{"formula": "Hg1 Te1", "sg": "I-4m2, #119", "xc": "PET-OMat-S (machine-learned potential)", "conventional cell volume [Å³]": 114.8, "number of atoms in the cell": 4, "volume per atom [Å³]": 28.71}
{"formula": "O4 Sb1 V1", "sg": "I4_1md, #109", "xc": "DFT (PBE)", "conventional cell volume (24 atoms) [Å³]": 273.6}
{"formula": "Hf1 O4 Ti1", "sg": "P-42_1m, #113", "xc": "DFT (PBE)", "conventional cell volume (12 atoms) [Å³]": 140.2, "volume per atom [Å³]": 11.68}
{"formula": "Bi1 Sb3 Se3 Te3", "sg": "R3m, #160", "xc": "PET-MAD-S 1.6+D3(BJ) (machine-learned potential)", "conventional cell volume (hexagonal axes) [Å³]": 910.2, "number of formula units Z": 3}
{"formula": "Ba3SrCa4Re8O24", "sg": "P1", "xc": "HSE06 hybrid DFT", "conventional cell volume (40 atoms) [Å³]": 748.0}
{"formula": "scheelite-type SrMoO4", "sg": "I4_1/a, #88", "xc": "r2SCAN meta-GGA", "conventional cell volume [Å³]": 351.1, "number of formula units Z": 4, "volume per atom [Å³]": 14.63}
{"formula": "Al12 Mg16 Ni1", "sg": "R3m, #160", "xc": "DFT (PBE)", "conventional cell volume (hexagonal axes) [Å³]": 1700, "number of formula units Z": 3, "volume per atom [Å³]": 19.54}
{"formula": "Ba3 O7 Ti2", "sg": "Fmm2, #42", "xc": "r2SCAN meta-GGA", "conventional cell volume (48 atoms) [Å³]": 691.2, "volume per atom [Å³]": 14.40}
{"formula": "Cs1 F2 Nb1 O2", "sg": "P31m, #157", "xc": "r2SCAN meta-GGA", "conventional cell volume [Å³]": 328.3, "number of formula units Z": 3}
{"formula": "Au6 Mn1 Ta1", "sg": "C2/m, #12", "xc": "HSE06 hybrid DFT", "conventional cell volume (Z = 2) [Å³]": 275.9}
{"formula": "Lu3 N1 Zn1", "sg": "Pm-3m, #221", "xc": "r2SCAN meta-GGA", "conventional cell volume [Å³]": 97.95, "number of atoms in the cell": 5}
{"formula": "MgGa2SnN4", "sg": "Pmm2", "xc": "HSE06 hybrid DFT", "conventional cell volume (Z = 1) [Å³]": 100.8, "volume per atom [Å³]": 12.60}
{"formula": "Cr1 Ni5", "sg": "P4/mmm, #123", "xc": "DFT (PBEsol)", "conventional cell volume [Å³]": 62.73, "number of formula units Z": 1}
{"formula": "Mg1 P2 Sn2", "sg": "Cmc2_1, #36", "xc": "optB88-vdW", "conventional cell volume (Z = 4) [Å³]": 514.3}
{"formula": "Ag3 Ba2 Ca6 Zn1", "sg": "I4mm, #107", "xc": "DFT (PBEsol)", "conventional cell volume (24 atoms) [Å³]": 761.0}
{"formula": "C3 Ca2 Li2 O9", "sg": "Amm2, #38", "xc": "r2SCAN meta-GGA", "conventional cell volume (Z = 2) [Å³]": 366.4}